First-principles data

r2SCAN+rVV10 shifted to the HSE06 gap predicts that C₄H₅O₃F₃ (C2) has a refractive index in the long-wavelength limit of 1.49, an optical dielectric constant of 2.22, a refractive index at 589 nm of 1.50, a Δn(λ → ∞) of 0.126, a birefringence Δn at 589 nm of 0.131 and a V_d of 80.
r²SCAN gives Li(H2SeO3)(HSeO3) (Pc) a refractive index for light polarized along the b axis of 1.698, an index of refraction (polarization at polar angle 78° from z, azimuth 0° from x) of 1.723 and an index of refraction (polarization at polar angle 12° from z, azimuth 180° from x) of 1.753.
r²SCAN predicts that PdCu₂Ga₃ (Pmc2₁) has a C_abs/V of a small sphere in water (400–700 nm) of 13 μm²/μm³ and a C_abs/V of a small sphere in water (700–1350 nm) of 4.0 μm²/μm³.
r2SCAN+rVV10 gives CuIn₃P₂S₂ (P4̄m2) a formation energy from the elements of -0.5 eV/atom.
PBEsol+DMFT gives TaCo2Ni (I-4m2) (+1.5% shear strain between [100] and [001]) a calculated band gap E_g of 0.0 eV.
r2SCAN+U gives Tl2MnF6 (Fm-3m) a largest spin magnetic moment in an atom-centered sphere of 2.49 μ_B.
r2SCAN+rVV10 gives Tl₃Cr₂PaSe₆ (C2/m) a mean net atomic charge of Tl from Bader analysis of 0.49 e, a mean net atomic charge of Cr from Bader analysis of 1.16 e, a mean net atomic charge of Pa from Bader analysis of 2.11 e and a mean net atomic charge of Se from Bader analysis of -0.99 e.
HSE06 predicts that orthorhombic LaYO3 (Pnma) has a formation energy from the elements of -3.6 eV/atom.
AM05 gives ScMg₃ (P6₃/mmc) a formation energy from the elements of 0.0 eV/atom.
r2SCAN with HSE06 band edges predicts that a vacancy on the O sublattice (VO) in NASICON-type BaZr₄(PO₄)₆ (frac. coords [-0.02, 0.18, 0.8], Wyckoff symbol 18f) has a N_unpaired (q = +2) of 0.00, a N_unpaired (q = 0) of 0.00 and a N_unpaired (q = -1) of 1.
MACE-MPA-0 (machine-learned potential) predicts that WCo₂Cu (I4/mmm) has a bulk modulus B_0 of 246 GPa.
r²SCAN gives NiRuZnAl (F4̄3m) a calculated band gap E_g of 0.0 eV.
r²SCAN gives NpCm₂N₄ (Pbam) an energy above hull (E_hull) of 0.0 meV per atom, a cohesion energy of 6.00 eV/atom, a ρ of 12.63 g/cm3, a total magnetization of 15 μB per formula unit and a formation energy per atom including spin-orbit coupling of -1.585 eV/atom.
r²SCAN gives V3Mo5 (P4/mmm) a ρ of 8.97 g/cm3, an E_hull (compound itself excluded from the hull) of 3 meV per atom, a cohesion energy of 5.38 eV/atom and an electronic density of states at the Fermi level N(E_F) of 0.54 per eV per atom.
r2SCAN with HSE06 band edges gives H in an interstitial position (Hᵢ) in Cu₂CdSiSe₃S (Cm) (at the defect's most favorable μ limit) a defect formation energy of the +1 charge state for E_F at the valence band edge of 0.99 eV and a defect formation energy of the -1 charge state for E_F at the valence band edge of 2.88 eV.
r²SCAN gives Zr₂Nb₂Pd (I4/mmm) a near-Fermi-level density of states (DOS, window half-width ≈ 0.2 eV) of 0.873 states/eV per atom, an unscreened plasma energy averaged over polarisation directions of 4.689 eV, an ab-plane unscreened plasma frequency of 5.072 eV, a c-axis unscreened plasma energy of 3.811 eV, a (ρλ)_avg over directions of 10.11 10⁻¹⁶ Ω m² and a ρλ perpendicular to the c-axis of 8.613 10⁻¹⁶ Ω m².
r²SCAN predicts that double perovskite Sr₂InSbO₆ has a Sb 5p orbital occupancy per atom of 1.1, a VBM-referenced center of mass of the occupied Sb 5p partial DOS of -4.12 eV, an O 2p orbital occupancy per atom of 5.1 and a VBM-referenced center of mass of the occupied O 2p partial DOS of -1.63 eV.
SevenNet-l3i5 (machine-learned potential) gives Au substituting for Ni (AuNi) in Ru₂Ni (Cmcm) (1 out of 12) a substitution energy E_sub of 1.0 eV.
HSE06 predicts that a (100)-oriented surface of Lu₂CdS₄ thiospinel (half a layer of Cd termination above 2 S, from the bulk band edges) has a valence band maximum below the vacuum level of 6.4 eV.
r²SCAN predicts that NaCd₂Zn₂P₃ (R3̄m) (for T = 300 K) has an intragrain lattice thermal conductivity along a for a grain size of 100 nm of 3.2 W/(m·K), an intragranular κ_lat along the b axis (grain size 100 nm) of 3.2 W/(m·K) and an intragranular κ_lat along the c axis (grain size 100 nm) of 0.61 W/(m·K).
HSE06 + spin-orbit coupling predicts that SbAsSe₃ (P2₁/m) has an undoped Seebeck coefficient along the best-conducting direction at room temperature of -269 uV/K, an undoped Seebeck coefficient along the best-conducting direction at 600 K of -176 uV/K, an undoped Seebeck coefficient along the best-conducting direction at 900 K of -121 uV/K, an intrinsic S at T = 600 K along the principal axis with the second-largest σ of -56 uV/K and an intrinsic S at T = 900 K along the principal axis with the second-largest σ of -34 uV/K.
r2SCAN+rVV10 with HSE06 band edges gives a vacancy on the Se sublattice (VSe) in Cd₂SeS (P3m1) (remark: further charges may be stable) a (2+/0) charge transition level above the VBM of 0.74 eV and a (2+/0) charge transition level below the CBM of 0.99 eV.
r²SCAN gives Cd₃HgS₄ (Cmmm) (same cell size and shape as Mg₃HgS₄) a wavenumber of the lowest-lying optical phonon at the Brillouin zone centre (negative if imaginary) of -97.06 cm-1.
r2SCAN+U predicts that CoRuO₄ (P2₁/c) has an absolute value of the nuclear quadrupole coupling constant of ruthenium of 45.1 MHz and a maximum ruthenium nuclear quadrupole resonance (NQR) frequency of 12.7 MHz.